First-principles data

compound; symmetry; case; functional; remark; result
H10N6P2S; P2_1/c; sulfur antisite on the nitrogen site (S_N), Wyckoff 4e, x = 0.17, y = 0.62, z = 0.68, equilibrated with the competing phases the compound would decompose into; r2SCAN+rVV10 with HSE06 band edges; -; "formation energy in the +1 charge state with the Fermi level at the valence band maximum -0.17 eV; formation energy in the 0 charge state with the Fermi level at the valence band maximum 2.16 eV; formation energy in the -1 charge state with the Fermi level at the valence band maximum 5.17 eV"
O8Sr6Zr; Fm-3m; zirconium self-interstitial (Zr_i), defect formation energy minimized over growth conditions; r2SCAN with HSE06 band edges; -; "formation energy in the +2 charge state with the Fermi level at the valence band maximum -5.31 eV; formation energy in the +1 charge state with the Fermi level at the valence band maximum -0.75 eV; formation energy in the 0 charge state with the Fermi level at the valence band maximum 3.59 eV; formation energy in the -1 charge state with the Fermi level at the valence band maximum 8.64 eV"
LiN3Si2; Cmc2_1; silicon self-interstitial (Si_i), defect formation energy minimized over growth conditions; r2SCAN with HSE06 band edges; -; formation energy in the -3 charge state with the Fermi level at the valence band maximum 21.87 eV
Bi2O6Te; P2_1/c; tellurium self-interstitial (Te_i), chemical potential limit: equilibrium with host decomposition phases; r2SCAN with HSE06 band edges; further charges may be stable; formation energy in the -2 charge state with the Fermi level at the valence band maximum 12.55 eV
O10Si3SrY2; P-1; strontium antisite on the yttrium site (Sr_Y), most favourable growth environment for this defect, position 2i, (x, y, z) = (0.36, 0.75, 0.99); r2SCAN with HSE06 band edges; further charges may be stable; "formation energy in the +1 charge state with the Fermi level at the valence band maximum 1.87 eV; formation energy in the 0 charge state with the Fermi level at the valence band maximum 1.68 eV; formation energy in the -1 charge state with the Fermi level at the valence band maximum 3.22 eV"
HfS3Sn; Pnma; hafnium self-interstitial (Hf_i), defect formation energy minimized over growth conditions; r2SCAN+rVV10 with HSE06 band edges; further charges may be stable; "formation energy in the +4 charge state with the Fermi level at the valence band maximum -1.25 eV; formation energy in the +3 charge state with the Fermi level at the valence band maximum -0.42 eV; formation energy in the +2 charge state with the Fermi level at the valence band maximum 0.65 eV; formation energy in the +1 charge state with the Fermi level at the valence band maximum 2.03 eV"
GeNb2Te4; P2_1/c; tellurium-site nitrogen (N_Te), Wyckoff 4e, fractional coordinates (0.37, 0.74, 0.12), defect formation energy minimized over allowed chemical potentials; r2SCAN+rVV10 with HSE06 band edges; -; "formation energy in the +1 charge state with the Fermi level at the valence band maximum 2.83 eV; formation energy in the 0 charge state with the Fermi level at the valence band maximum 2.72 eV; formation energy in the -1 charge state with the Fermi level at the valence band maximum 2.91 eV"
yttrium gallium garnet; Ia-3d; vacant oxygen site (Va_O), defect formation energy minimized over growth conditions; r2SCAN with HSE06 band edges; further charges may be stable; "formation energy in the +2 charge state with the Fermi level at the valence band maximum -4.53 eV; formation energy in the +1 charge state with the Fermi level at the valence band maximum -1.73 eV; formation energy in the 0 charge state with the Fermi level at the valence band maximum 1.29 eV"
K4SnO4; P-1; Sn on K's site, site 2i at 0.22 0.46 0.12, in the growth that favours it most; r2SCAN with HSE06 band edges; further charges may be stable; "formation energy in the +3 charge state with the Fermi level at the valence band maximum -4.51 eV; formation energy in the +2 charge state with the Fermi level at the valence band maximum -3.03 eV; formation energy in the +1 charge state with the Fermi level at the valence band maximum -1.76 eV"
Lu2Ti4O11; C2/c; F on O's site, site 8f at 0.13 0.2 0.95, in the growth that favours it most; r2SCAN with HSE06 band edges; further charges may be stable; formation energy in the +1 charge state with the Fermi level at the valence band maximum -3.41 eV
Ag10Si3S11; P-1; N on S's site, site 2i at 0.48 0.4 0.43, in the growth that favours it most; r2SCAN with HSE06 band edges; -; "formation energy in the 0 charge state with the Fermi level at the valence band maximum 2.20 eV; formation energy in the -1 charge state with the Fermi level at the valence band maximum 2.25 eV"
As2GeK2; Ibam; vacant potassium site (Va_K), defect formation energy minimized over growth conditions; r2SCAN+rVV10 with HSE06 band edges; further charges may be stable; "formation energy in the 0 charge state with the Fermi level at the valence band maximum 1.36 eV; formation energy in the -1 charge state with the Fermi level at the valence band maximum 1.63 eV"
N3Sr2V; C2/c; vacant strontium site (Va_Sr), at (0.25, 0.2, 0.85), Wyckoff 8f, defect E_form minimized over allowed chemical potentials; r2SCAN with HSE06 band edges; -; "formation energy in the +1 charge state with the Fermi level at the valence band maximum 3.41 eV; formation energy in the -2 charge state with the Fermi level at the valence band maximum 5.17 eV"
CdO6Rb2Se2; R-3m; cadmium-site lithium (Li_Cd), defect formation energy minimized over growth conditions; r2SCAN with HSE06 band edges; further charges may be stable; "formation energy in the +1 charge state with the Fermi level at the valence band maximum 2.45 eV; formation energy in the 0 charge state with the Fermi level at the valence band maximum 1.56 eV; formation energy in the -1 charge state with the Fermi level at the valence band maximum 2.72 eV"
silver thiogallate; Pna2_1; gallium self-interstitial (Ga_i), defect formation energy minimized over growth conditions; r2SCAN with HSE06 band edges; further charges may be stable; "formation energy in the +2 charge state with the Fermi level at the valence band maximum 0.30 eV; formation energy in the +1 charge state with the Fermi level at the valence band maximum 0.78 eV; formation energy in the 0 charge state with the Fermi level at the valence band maximum 3.13 eV"
P2Sr; P2_1/c; vacant phosphorus site (Va_P), Wyckoff 4e, fractional coordinates (0.43, 0.6, 0.28), defect formation energy minimized over allowed chemical potentials; r2SCAN with HSE06 band edges; -; formation energy in the -1 charge state with the Fermi level at the valence band maximum 1.83 eV
ordered In0.75Al0.25As; P-43m; aluminum-site silicon (Si_Al), defect formation energy minimized over growth conditions; r2SCAN+rVV10 with HSE06 band edges; further charges may be stable; "formation energy in the +1 charge state with the Fermi level at the valence band maximum -0.37 eV; formation energy in the 0 charge state with the Fermi level at the valence band maximum 0.66 eV"
tetradymite (Bi2Te2S); R-3m; F on S's site, in the growth that favours it most; r2SCAN+rVV10 with HSE06 band edges; further charges may be stable; "formation energy in the +1 charge state with the Fermi level at the valence band maximum 0.14 eV; formation energy in the 0 charge state with the Fermi level at the valence band maximum 0.92 eV; formation energy in the -1 charge state with the Fermi level at the valence band maximum 2.25 eV"
magnesium aluminate spinel; Fd-3m; oxygen-site nitrogen (N_O), defect formation energy minimized over growth conditions; r2SCAN with HSE06 band edges; -; "formation energy in the +3 charge state with the Fermi level at the valence band maximum -0.59 eV; formation energy in the +2 charge state with the Fermi level at the valence band maximum 0.19 eV; formation energy in the +1 charge state with the Fermi level at the valence band maximum 1.30 eV; formation energy in the 0 charge state with the Fermi level at the valence band maximum 2.93 eV; formation energy in the -1 charge state with the Fermi level at the valence band maximum 5.83 eV"
ordered Mg0.25Cd0.25Zn0.5Te; I-42m; zinc-site aluminum (Al_Zn), defect formation energy minimized over growth conditions; r2SCAN+rVV10 with HSE06 band edges; -; "formation energy in the +1 charge state with the Fermi level at the valence band maximum -1.04 eV; formation energy in the 0 charge state with the Fermi level at the valence band maximum 1.18 eV; formation energy in the -1 charge state with the Fermi level at the valence band maximum 3.44 eV"
FS2SbSr; P-1; antimony-site tellurium (Te_Sb), most favourable growth environment for this defect, position 2i, (x, y, z) = (0.23, 0.96, 0.37); r2SCAN+rVV10 with HSE06 band edges; -; "formation energy in the +1 charge state with the Fermi level at the valence band maximum -1.01 eV; formation energy in the -1 charge state with the Fermi level at the valence band maximum 1.69 eV"
germanium diselenide; Fdd2; vacant selenium site (Va_Se), 16b position, fractional coordinates 0.05, 0.07, 0.21, optimal growth conditions for forming the defect; r2SCAN+rVV10 with HSE06 band edges; "further charges may be stable; From another starting structure this defect rearranged the whole cell, so a lower form exists, its energies are upper limits, and its levels may be wrong"; "formation energy in the +2 charge state with the Fermi level at the valence band maximum 0.18 eV; formation energy in the +1 charge state with the Fermi level at the valence band maximum 0.74 eV; formation energy in the 0 charge state with the Fermi level at the valence band maximum 1.15 eV; formation energy in the -1 charge state with the Fermi level at the valence band maximum 2.85 eV; formation energy in the -2 charge state with the Fermi level at the valence band maximum 4.80 eV"
ordered CuIn0.5Al0.5S2; I-42m; indium antisite on the copper site (In_Cu), defect formation energy minimized over growth conditions; r2SCAN with HSE06 band edges; -; "formation energy in the +2 charge state with the Fermi level at the valence band maximum -0.61 eV; formation energy in the 0 charge state with the Fermi level at the valence band maximum 2.12 eV"
rock-salt calcium selenide; -; selenium self-interstitial (Se_i), defect formation energy minimized over growth conditions; r2SCAN+rVV10 with HSE06 band edges; -; "formation energy in the +2 charge state with the Fermi level at the valence band maximum 2.05 eV; formation energy in the +1 charge state with the Fermi level at the valence band maximum 1.90 eV; formation energy in the 0 charge state with the Fermi level at the valence band maximum 2.21 eV; formation energy in the -1 charge state with the Fermi level at the valence band maximum 5.67 eV; formation energy in the -2 charge state with the Fermi level at the valence band maximum 8.55 eV"